| compound | symmetry | theory | result |
|---|---|---|---|
| gamma-Ge3N4 | - | LDA | conventional cell volume (56 atoms) 548.6 Å³; volume per atom 9.796 Å³ |
| CaFe8In4V2O24 | P-3m1 | r²SCANh | cell volume V 466.0 Å³; number of atoms in the cell 39 |
| CuPdO2 | P42/mmc | r²SCAN+U+rVV10 | cell volume (Z = 4) 185.0 Å³ |
| Sr3Ca3Pd4 | Amm2 | r2SCAN | volume of the unit cell 551.6 Å³; number of formula units Z 2 |
| V6FeRh | Pm-3 | r2SCAN | unit-cell volume (8 atoms) 103.8 Å³ |
| Cs3Ga3Sb2AsH3 | R3 | r2SCAN | unit cell volume (hexagonal axes) 974.1 Å³; number of formula units Z 3 |
| Po3SeS5 | P1 | PET-MAD-S 1.6+D3(BJ) (machine-learned potential) | unit cell volume (Z = 1) 246.1 Å³; volume per atom 27.34 Å³ |
| ordered Mg0.5Cd0.25Zn0.25S | Cm | vdW-DF-C09 | unit cell volume 363.3 Å³; number of atoms in the cell 16 |